Simulation summary

RbAu(SO4)2 in P-1, at 300 K by DFT (r2SCAN) -> cutoff frequency for 90% of the phonon heat transport 401 cm⁻¹
MgGeF6 in R-3, at 300 K by DFT (r2SCAN) -> cutoff frequency for 50% of the phonon heat transport 74 cm⁻¹, cutoff frequency for 90% of the phonon heat transport 230 cm⁻¹
Ba2Hf3O8 in C2/m, calculated at 300 K by DFT (r2SCAN) -> cutoff frequency for 50% of the phonon heat transport 46 cm⁻¹, cutoff frequency for 90% of the phonon heat transport 133 cm⁻¹
BaCa2Y6O12 in P-6, calculated at 600 K by DFT (r2SCAN) -> cutoff frequency for 50% of the phonon heat transport 72 cm⁻¹, cutoff frequency for 90% of the phonon heat transport 221 cm⁻¹